PuS (R3̄m), (101̄1) slab, top layer half a plane of Pu, then S by r²SCAN -> work function Φ 2.53 eV
Ru₂MnAl (P4/mmm) by r²SCAN -> 4d-projected local density of states at the Fermi level per eV per ruthenium atom 0.72, 3d-projected local density of states at the Fermi level per eV per manganese atom 0.37, 3p-projected local density of states at the Fermi level per eV per aluminum atom 0.11
SrBiO₂Cl (Cmcm) by r²SCAN -> average QTAIM charge of Sr 1.64 e, average QTAIM charge of Bi 1.81 e, average QTAIM charge of O -1.30 e, average QTAIM charge of Cl -0.84 e
non-crystalline Si₃₆.₃₆N₁₈.₁₈O₄₅.₄₅, In_Si center, mean of the individual site values by HSE06 (remark: this method missed its lab check in oxides; a learned potential made the glass; HSE06 spreads holes too much in silica) -> vertical CTL (0 → -1) vs. VBM 2.62 eV, vertical trap depth below the conduction band edge for q = 0 → -1 3.03 eV, vertical CTL (-2 → -1) vs. VBM 3.23 eV, vertical trap depth below the conduction band edge for q = -2 → -1 2.26 eV
CuHg₂InS₄ (Pmn2₁), Li_Hg center by r²SCAN with HSE06 band edges -> (0/-) CTL above the VBM 0.03 eV, (0/-) CTL below the CBM 0.69 eV
BaAu₂Ga₆ (P4/mmm) by r²SCAN -> bulk elastic modulus 66 GPa
Sc₃MgIn (Cmcm) by r²SCAN -> average volume per atom 23.0 Å3/atom
Al (100) contact to 1L-WSSe (Se side down) by r²SCAN+rVV10 -> unrelaxed work of separation W_sep 0.362 J/m², vertical distance between the monolayer and the surface 3.41 Å, WF of the contact 4.40 eV, vacuum level change (sheet-covered minus bare surface) 0.660 eV
LaSeF (P-6m2), at 600 K by r²SCAN -> 3rd-order/2nd-order force ratio in percent for thermal displacements with classical statistics 21, percentage share of four-phonon interactions in the scattering of heat-conducting phonons 19, percentage contribution of tunneling to thermal conductivity 3
CaLa2IrO6 (P21/c) by r²SCAN -> Ir local moment 0.49 μB
TiMn4Al (F-43m) by r²SCAN -> average volume per atom 13.3 Å3/atom
Ne₆₃Ag (Fm3̄m) by rev-vdW-DF2 -> average volume per atom 23.2 Å3/atom
Ba₂ZnO₃ (Immm), non-spin-polarized by r²SCAN+rVV10 -> theoretical minimum vertical gap between the valence and conduction bands 1.15 eV
Na3Ta3WN8 (R-3m) by r²SCAN -> conduction-band density-of-states effective mass 0.87 m_e, effective density of states for electrons at T = 300 K 2e+19 cm^-3, gap to the next-higher conduction band 0.13 eV, hole effective mass 0.40 m_e, density-of-states mass m_d* for holes 1.8 m_e, 300 K effective density of valence-band states N_V 6.2e+19 cm^-3
Fr₃NaMn₂Cl₈ (P3̄m1) by r²SCAN+U+rVV10 -> net spin moment 0.00 μ_B/atom
C16H10AgClN2O4 (Pc) by r²SCAN+rVV10 -> m_e* 2.80 m_e
Sr3TiVO7 (I4mm) by HSE06 -> maximum magnitude of the atomic-sphere moment μ(V) 0.76 μB
Ga₂S₃ (Imm2), F_S center, Wyckoff 2a (0, 0, 0.24), at the chemical potential limit that most favors the defect by r²SCAN with HSE06 band edges -> defect formation energy with E_F halfway between the VBM and CBM 0.86 eV
Pd₂Ag₃Au₂ (C2/m) by r²SCAN -> product of resistivity and electron mean free path along the least favourable axis 15.4 ×10⁻¹⁶ Ω m²
film of tetragonal WSi₂ (101) on tetragonal MnO₂ (110) by r²SCAN+rVV10 (remark: this method failed a lab check: work of separation) -> work of separation 2.09 J/m²
SrZnOS (Pbca) by r²SCAN -> principal EFG component V_zz at the Sr site -8.47 ×10²¹ V/m², quadrupole asymmetry parameter for strontium 0.15, magnitude of C_Q(Sr) 62.5 MHz, highest ν_NQR(Sr) 10.4 MHz, principal EFG component V_zz at the Zn site -5.94 ×10²¹ V/m², quadrupole asymmetry parameter for zinc 0.40
Na₃NpSn₂Se₆ (C2/m) by r²SCAN+rVV10 -> DOS at E_F 0.32 per eV per atom
Ag₄InGa (C2/m) by r²SCAN -> E_form 0.03 eV per atom
Ag2FeSiS4 (Pc) by r²SCAN -> m_e* 5.90 m_e